r2SCAN+rVV10 predicts that Sr6NiIr (C2/m, no. 12) (remark: metallic, and in good metals electrons carry most of the heat) has a bulk over shear modulus of 1.55, a longitudinal sound speed of 2.89 km/s, a transverse sound speed of 1.70 km/s, a mean sound speed of 1.89 km/s, a Debye temperature of 163 K and a minimum lattice thermal conductivity of 0.30 W/(m K).

r²SCAN predicts that SmTl (Pm-3m, no. 221) (remark: metallic, and in good metals electrons carry most of the heat) has a bulk over shear modulus of 3.16, a longitudinal sound speed of 2.86 km/s, a transverse sound speed of 1.35 km/s, a mean sound speed of 1.52 km/s, a Debye temperature of 148 K and a minimum lattice thermal conductivity of 0.33 W/(m K).

r²SCAN predicts that Li3SbS3 (Pna2_1, no. 33) has a bulk over shear modulus of 1.67, a longitudinal sound speed of 4.24 km/s, a transverse sound speed of 2.45 km/s, a mean sound speed of 2.72 km/s, a Debye temperature of 300 K and a minimum lattice thermal conductivity of 0.70 W/(m K).

r²SCAN predicts that MgPdCuIn (F-43m, no. 216) (remark: metallic, and in good metals electrons carry most of the heat) has a bulk over shear modulus of 2.93, a longitudinal sound speed of 4.46 km/s, a transverse sound speed of 2.16 km/s, a mean sound speed of 2.43 km/s, a Debye temperature of 286 K and a minimum lattice thermal conductivity of 0.76 W/(m K).

r²SCAN gives Ti2TaGe2 (P4/mbm, no. 127) (remark: metallic, and in good metals electrons carry most of the heat) a bulk over shear modulus of 1.67, a longitudinal sound speed of 5.79 km/s, a transverse sound speed of 3.34 km/s, a mean sound speed of 3.71 km/s, a Debye temperature of 438 K and a minimum lattice thermal conductivity of 1.1 W/(m K).

r²SCAN gives Ca5Mg4Zn (P4/mmm, no. 123) (remark: metallic, and in good metals electrons carry most of the heat) a bulk over shear modulus of 1.73, a longitudinal sound speed of 4.95 km/s, a transverse sound speed of 2.83 km/s, a mean sound speed of 3.14 km/s, a Debye temperature of 302 K and a minimum lattice thermal conductivity of 0.61 W/(m K).

r²SCAN predicts that Mg2RhIn3 (Pmma, no. 51) (remark: metallic, and in good metals electrons carry most of the heat) has a bulk over shear modulus of 2.91, a longitudinal sound speed of 3.68 km/s, a transverse sound speed of 1.78 km/s, a mean sound speed of 2.01 km/s, a Debye temperature of 216 K and a minimum lattice thermal conductivity of 0.53 W/(m K).

r2SCAN+rVV10 gives C12H12Na2O14Rb2 (P-1, no. 2) a bulk over shear modulus of 1.76, a longitudinal sound speed of 4.26 km/s, a transverse sound speed of 2.42 km/s, a mean sound speed of 2.69 km/s, a Debye temperature of 364 K and a minimum lattice thermal conductivity of 1.0 W/(m K).

r²SCAN predicts that Ba2Gd(BO3)2Cl (P2_1/m, no. 11) has a bulk over shear modulus of 2.47, a longitudinal sound speed of 4.81 km/s, a transverse sound speed of 2.46 km/s, a mean sound speed of 2.76 km/s, a Debye temperature of 324 K and a minimum lattice thermal conductivity of 0.84 W/(m K).

r²SCAN gives NiSbAs (Pmn2_1, no. 31) (remark: metallic, and in good metals electrons carry most of the heat) a bulk over shear modulus of 2.05, a longitudinal sound speed of 4.86 km/s, a transverse sound speed of 2.64 km/s, a mean sound speed of 2.95 km/s, a Debye temperature of 331 K and a minimum lattice thermal conductivity of 0.80 W/(m K).

r²SCAN gives Mg3Ir2Si (Fd-3m, no. 227) (remark: metallic, and in good metals electrons carry most of the heat) a bulk over shear modulus of 1.85, a longitudinal sound speed of 5.21 km/s, a transverse sound speed of 2.92 km/s, a mean sound speed of 3.25 km/s, a Debye temperature of 382 K and a minimum lattice thermal conductivity of 0.96 W/(m K).

r²SCAN gives ZnAlF5·2H2O (Imma, no. 74) a bulk over shear modulus of 1.98, a longitudinal sound speed of 6.37 km/s, a transverse sound speed of 3.50 km/s, a mean sound speed of 3.90 km/s, a Debye temperature of 553 K and a minimum lattice thermal conductivity of 1.7 W/(m K).

r2SCAN+U predicts that Co2(TeO3)F2 (Pnma) has a bulk over shear modulus of 1.87, a longitudinal sound speed of 5.05 km/s, a transverse sound speed of 2.82 km/s, a mean sound speed of 3.14 km/s, a Debye temperature of 402 K and a minimum lattice thermal conductivity of 1.1 W/(m K).

r²SCAN predicts that Mg4Au5Sb (P4/mmm, no. 123) (remark: metallic, and in good metals electrons carry most of the heat) has a bulk over shear modulus of 4.60, a longitudinal sound speed of 3.26 km/s, a transverse sound speed of 1.34 km/s, a mean sound speed of 1.51 km/s, a Debye temperature of 170 K and a minimum lattice thermal conductivity of 0.47 W/(m K).

r²SCAN gives Hf5Ge4 (Pnma, no. 62) (remark: metallic, and in good metals electrons carry most of the heat) a bulk over shear modulus of 1.72, a longitudinal sound speed of 4.56 km/s, a transverse sound speed of 2.61 km/s, a mean sound speed of 2.90 km/s, a Debye temperature of 326 K and a minimum lattice thermal conductivity of 0.78 W/(m K).

r²SCAN predicts that thortveitite-type In2Ge2O7 (C2/m) has a bulk over shear modulus of 2.78, a longitudinal sound speed of 6.26 km/s, a transverse sound speed of 3.08 km/s, a mean sound speed of 3.46 km/s, a Debye temperature of 439 K and a minimum lattice thermal conductivity of 1.3 W/(m K).

r2SCAN+rVV10 predicts that La2Pd2Bi (P4/mbm) (remark: metallic, and in good metals electrons carry most of the heat) has a bulk over shear modulus of 3.65, a longitudinal sound speed of 3.45 km/s, a transverse sound speed of 1.54 km/s, a mean sound speed of 1.74 km/s, a Debye temperature of 177 K and a minimum lattice thermal conductivity of 0.42 W/(m K).

r²SCAN predicts that Ni2TiGa (P6_3/mmc, no. 194) (remark: metallic, and in good metals electrons carry most of the heat) has a bulk over shear modulus of 2.62, a longitudinal sound speed of 5.95 km/s, a transverse sound speed of 2.99 km/s, a mean sound speed of 3.36 km/s, a Debye temperature of 425 K and a minimum lattice thermal conductivity of 1.2 W/(m K).

r²SCAN predicts that Mg2Pt3Ga2 (R-3m, no. 166) (remark: metallic, and in good metals electrons carry most of the heat) has a bulk over shear modulus of 2.12, a longitudinal sound speed of 4.41 km/s, a transverse sound speed of 2.37 km/s, a mean sound speed of 2.65 km/s, a Debye temperature of 311 K and a minimum lattice thermal conductivity of 0.79 W/(m K).

r²SCAN gives TiV2P (Cmcm, no. 63) (remark: metallic, and in good metals electrons carry most of the heat) a bulk over shear modulus of 1.71, a longitudinal sound speed of 7.79 km/s, a transverse sound speed of 4.47 km/s, a mean sound speed of 4.96 km/s, a Debye temperature of 617 K and a minimum lattice thermal conductivity of 1.6 W/(m K).